## C10H14AgNO6S [P21]
r2SCAN+rVV10 shifted to the HSE06 gap results
refractive index at 589 nm (along b): 1.83
refractive index at 589 nm (at 30° from c): 1.87
refractive index at 589 nm (at 59° from a): 2.04

## Li$_2$K$_2$TeSe [P4mm]
r2SCAN+rVV10 shifted to the HSE06 gap results
refractive index at 589 nm (across c): 2.14
refractive index at 589 nm (along c): 2.16